Computed values

KNa2POS3 (#8) / SOGGA / mean electronic dielectric constant ε∞: 3.470 / n_avg (long-wavelength limit, mean over directions): 1.863
NbMnCoGa (#216) / HSE06 (remark: doubtful) / calculated band gap: 1.2 eV
Ag4Al5 (#8) / r2SCAN / lightness (L*): 90 / CIELAB red-green coordinate a*: 0.00 / yellowness (b*): 0.00 / CIELAB chroma C*: 0.00
GaTe (C2/m) / r²SCAN+rVV10 / linear pressure coefficient of Eg: -256 meV/GPa / calculated band gap volume deformation potential: 3.64 eV / calculated slope of the minimum direct gap vs. ln(V/V0): 1.16 eV / bulk modulus (K): 14.2 GPa
La4Ir6O19 (I23) / r2SCAN / theoretical density: 8.98 g/cm3 / energy relative to competing phases: 19 meV atom⁻¹ / cohesive energy per atom: 5.78 eV/atom
Li6NBrCl2 (C2/m) / r²SCAN+SOC / spin-orbit-induced spin splitting in the valence band: 0.00 meV / valence-band spin-splitting coefficient α: 0.00 eV Å / conduction band spin-splitting energy: 0.00 meV / spin-splitting strength α in the conduction band: 0.00 eV Å
yttrium selenite (#176) / r2SCAN / G-modulus: 6.0 GPa / Young modulus: 15.5 GPa / Poisson coefficient: 0.28 / theoretical density: 3.57 g/cm3 / bulk modulus (K): 10.4 GPa / universal anisotropy index A^U: 3.4
Pt6ZnSb (#123) / r2SCAN / Pt–Pt nearest-neighbor distance: 2.75 Å / shortest Pt–Zn distance: 2.75 Å / shortest Pt–Sb distance: 2.80 Å
LiGeNbO5 (Pnma) / r²SCAN+rVV10 / E_form: -2.5 eV/atom
Y2IrPtSi4 (#38) / r2SCAN / stiffness coefficient c11: 210 GPa / stiffness coefficient c12: 83.1 GPa / stiffness coefficient c13: 130 GPa / stiffness coefficient c22: 189 GPa / stiffness coefficient c23: 110 GPa / stiffness coefficient c33: 232 GPa
MgTaRhIr (F-43m) / r2SCAN / partial DOS of Ta 5d states at EF per eV and Ta atom: 0.74 / partial DOS of Rh 4d states at EF per eV and Rh atom: 1.08 / partial DOS of Ir 5d states at EF per eV and Ir atom: 0.60
SrIrCuZn(11-20) surface (#160), 4.3 Å film / r²SCAN+SOC / calculated band gap: 0.0 eV
Nb3Mo3AlSn (R3) / r2SCAN / reflectance at 450 nm: 58 % / reflectance at 550 nm: 56 % / reflectance at 633 nm: 56 % / reflectance at 650 nm: 56 %
Ca2Hf3O8(110) surface (#12), 5.5 Å film / LDA (remark: doubtful: it includes the strain energy of another functional's geometry) / surface energy: 1.4 J/m^2
HfZrAuN (#63) / r2SCAN / zz component of the Zr electric-field-gradient tensor in its principal axis system: -1.69 ×10²¹ V/m² / EFG asymmetry parameter η at the Zr site: 0.61
CoPd5 (#65) / PBEsol / lowest optical phonon frequency at Γ (imaginary shown as negative): 128.3 cm^-1